crystal; symmetry; case; method; result
GaCr(BO3)2; R-3; at 300 K; r2SCAN+U; "lattice thermal conductivity 24 W/(m K); isotopically pure lattice thermal conductivity 24 W/(m K); lattice thermal conductivity in 100 nm grains 13 W/(m K); lattice thermal diffusivity 8.3 mm²/s; isochoric heat capacity 2.87 MJ/(m³ K); heat capacity weighted anharmonic linewidth percent of frequency 0.79"
silver cobaltite; P63/mmc, no. 194; temperature: 300 K; r2SCAN+U; "lattice thermal conductivity (a) 98 W/(m K); lattice thermal conductivity (b) 98 W/(m K); lattice thermal conductivity (c) 46 W/(m K)"
ZrMgBi2O6; R3, no. 146; temperature: 300 K; r2SCAN; "lattice thermal conductivity 2.5 W/(m K); isotopically pure lattice thermal conductivity 2.5 W/(m K); lattice thermal conductivity in 100 nm grains 1.9 W/(m K); lattice thermal diffusivity 1.0 mm²/s; isochoric heat capacity 2.48 MJ/(m³ K); heat capacity weighted anharmonic linewidth percent of frequency 5.3"
orthorhombic epsilon-gallium sesquioxide; -; temperature: 600 K; r2SCAN; "lattice thermal conductivity 2.0 W/(m K); isotopically pure lattice thermal conductivity 2.0 W/(m K); lattice thermal conductivity in 100 nm grains 1.8 W/(m K); lattice thermal diffusivity 0.53 mm²/s; isochoric heat capacity 3.74 MJ/(m³ K); heat capacity weighted anharmonic linewidth percent of frequency 7.2"
GaBaGeH; P3m1, no. 156; temperature: 600 K; r2SCAN; "lattice thermal conductivity (a) 3.8 W/(m K); lattice thermal conductivity (b) 3.8 W/(m K); lattice thermal conductivity (c) 2.6 W/(m K)"
rhombohedral perovskite praseodymium orthoaluminate; -; temperature: 600 K; r2SCAN; "lattice thermal conductivity 4.7 W/(m K); isotopically pure lattice thermal conductivity 4.7 W/(m K); lattice thermal conductivity in 100 nm grains 4.2 W/(m K); lattice thermal diffusivity 1.3 mm²/s; isochoric heat capacity 3.54 MJ/(m³ K); heat capacity weighted anharmonic linewidth percent of frequency 4.9"
perovskite potassium trifluoromagnesate; -; temperature: 600 K; r2SCAN; "lattice thermal conductivity 3.5 W/(m K); isotopically pure lattice thermal conductivity 3.5 W/(m K); lattice thermal conductivity in 100 nm grains 3.2 W/(m K); lattice thermal diffusivity 1.1 mm²/s; isochoric heat capacity 3.15 MJ/(m³ K); heat capacity weighted anharmonic linewidth percent of frequency 6.0"
Ga2Si2O7; P21/c, no. 14; temperature: 300 K; r2SCAN; "lattice thermal conductivity (a) 11 W/(m K); lattice thermal conductivity (b) 10 W/(m K); lattice thermal conductivity (c) 9.0 W/(m K)"
CaAu2S4O16; C2/m, no. 12; temperature: 600 K; r2SCAN; "lattice thermal conductivity 1.4 W/(m K); isotopically pure lattice thermal conductivity 1.4 W/(m K); lattice thermal conductivity in 100 nm grains 1.3 W/(m K); lattice thermal diffusivity 0.56 mm²/s; isochoric heat capacity 2.47 MJ/(m³ K); heat capacity weighted anharmonic linewidth percent of frequency 4.8"
nickel metasilicate; C2/c, no. 15; temperature: 600 K; r2SCAN+U; "lattice thermal conductivity (a) 2.6 W/(m K); lattice thermal conductivity (b) 2.0 W/(m K); lattice thermal conductivity (c) 4.6 W/(m K)"
MoLaO4; C2/c, no. 15; temperature: 300 K; r2SCAN+U; "lattice thermal conductivity (a) 3.1 W/(m K); lattice thermal conductivity (b) 2.6 W/(m K); lattice thermal conductivity (c) 3.4 W/(m K)"
HgCu2SiTe2Se2; Fmm2, no. 42; temperature: 300 K; r2SCAN+rVV10; "lattice thermal conductivity (a) 1.1 W/(m K); lattice thermal conductivity (b) 1.2 W/(m K); lattice thermal conductivity (c) 0.90 W/(m K)"
Rb2SiS3; C2/m, no. 12; temperature: 300 K; r2SCAN+rVV10; "lattice thermal conductivity (a) 0.68 W/(m K); lattice thermal conductivity (b) 1.0 W/(m K); lattice thermal conductivity (c) 0.62 W/(m K)"
α-Ga4GeO8; C2/m, no. 12; temperature: 600 K; r2SCAN; "lattice thermal conductivity 7.0 W/(m K); isotopically pure lattice thermal conductivity 7.0 W/(m K); lattice thermal conductivity in 100 nm grains 5.2 W/(m K); lattice thermal diffusivity 2.0 mm²/s; isochoric heat capacity 3.47 MJ/(m³ K); heat capacity weighted anharmonic linewidth percent of frequency 3.2"
Sr2ZnSbP; P21/m; at 600 K; r2SCAN+rVV10; "lattice thermal conductivity (a) 0.74 W/(m K); lattice thermal conductivity (b) 1.8 W/(m K); lattice thermal conductivity (c) 0.71 W/(m K)"
CdMg4S5; P3m1, no. 156; temperature: 300 K; r2SCAN; "lattice thermal conductivity (a) 18 W/(m K); lattice thermal conductivity (b) 18 W/(m K); lattice thermal conductivity (c) 3.6 W/(m K)"